DFT results

r2SCAN with HSE06 band edges gives a phosphorus-on-silicon substitution in 8H-SiC (Wyckoff site 2b, x = 1/3, y = 2/3, z = 0.38) (remark: further charges may be stable) a (0/1+) charge transition level above the VBM of 2.60 eV and a (0/1+) charge transition level below the CBM of 0.05 eV. As measured, SiC (4H, P63mc) has a defect level below the conduction band of 93 meV (for P, donor, deeper of two levels). As measured, SiC (6H, P63mc) has a defect level below the conduction band of 80 meV (for P, donor, hexagonal site).
DD-RSH-CAM predicts that a nitrogen-on-sulfur substitution in Ga2CuAsS2 (space group I-4m2, #119) (remark: further charges may be stable) has a (1−/0) charge transition level above the VBM of 1.12 eV and a (1−/0) charge transition level below the CBM of 0.37 eV.